DFT results

With revTPSS, we obtain for D023 HfAl3 (space group I4/mmm) a density of 6.42 g/cm³ and a states at Fermi level of 0.29 per eV per atom. In experiments on HfAl3 (I4/mmm), the density is 6.31 g/cm³ (X-ray).